DFT results

When full-Heusler TiCo2Sn is calculated with PBE, the volume of the unit cell is 225.7 Å³, the number of atoms in the cell is 16 and the volume per atom is 14.11 Å³. We ran r²SCAN+U+rVV10 on KTlCoCl4 [P21/m] and found that its volume of the unit cell is 387.2 Å³ and its number of atoms in the cell is 14.